Computed values

formula  space group  functional  field gradient Vzz (In) [×10²¹ V/m²]
Ag6 In1 Sr12  Im-3  r2SCAN  0.00